Calculated properties

1. HfTiGe (P4/nmm): WC density of states within about 0.4 eV of the Fermi energy 0.772 states/eV per atom
2. CdHg2ZnTe4 (P-4m2): HSE12 computed VBM–CBM gap 1.08 eV
3. F in Ru at 650 K: r²SCAN ΔG_seg (bulk → GB) -1.786 eV, most negative segregation energy -2.115 eV, solute relaxation volume -0.075 Å3
4. B6Ba7O18Rh (R-3): r²SCAN rms vibrational amplitude of barium along a single axis at T = 0 K 0.039 Å, rms vibrational amplitude of rhodium along a single axis at T = 0 K 0.032 Å, rms vibrational amplitude of boron along a single axis at T = 0 K 0.055 Å, rms vibrational amplitude of oxygen along a single axis at T = 0 K 0.062 Å
5. TiSi2/Si(001) interface, with Sb segregated at the interface: r²SCAN interfacial energy γ 1.57 J m-2
6. Sr3Hg2Sb4 (C2/m): r²SCAN+rVV10 ε2 at 0.5 eV excluding the intraband (Drude) term 6.0, ε2 at 0.75 eV excluding the intraband (Drude) term 5.5, ε2 at 1 eV excluding the intraband (Drude) term 7.1, ε2 at 1.25 eV excluding the intraband (Drude) term 6.7, ε2 at 1.5 eV excluding the intraband (Drude) term 8.2, ε2 at 2 eV excluding the intraband (Drude) term 15
7. Ba2Bi4PtRh (Amm2): r²SCAN+rVV10 Re εr at 633 nm wavelength -0.92, optical dielectric constant (imaginary part, 633 nm) 14
8. Rb3SmTb2Te6 (C2/m): r²SCAN+rVV10 electron band mass 0.48 m_e
9. tungstenite (S2W) (P63/mmc), point defect Tm_W: HSE06 (remark: further charges may be stable; 4f levels left out) E(0/-) - E_VBM 0.10 eV
10. I6Li2U (P-31m): r²SCAN+rVV10 electron band mass 14.00 m_e
11. GaMoO8Sr4 (Cmmm): r²SCAN+U Néel transition temperature 3.6 K, mean-field transition temperature TMF 5.4 K, paramagnetic Curie temperature θp -4.7 K, total magnon bandwidth W_mag 2.9 meV, maximum magnon velocity v_max 2.4 km s⁻¹, slowest magnon speed 0.64 km s⁻¹
12. Au3Cu4In (Pmma): r²SCAN ΔEf -0.06 eV/atom
13. P3SbSn2Zn2 (P2221): r²SCAN ε(0) 15.1
14. NbRuZn4 (F-43m): r²SCAN average Nb Bader charge 1.07 e, average Ru Bader charge -0.60 e, average Zn Bader charge -0.12 e
15. CoIn2Sc3 (P4/mmm): BEEF-vdW lowest zone-center optical phonon frequency (negative if imaginary) 72.00 cm-1
16. Ba2ZnGe2O7 (P-421m), Al on Ge's site: r²SCAN with HSE06 band edges luminescence band width at 300 K for capture of an electron by the defect with charge 0 0.64 eV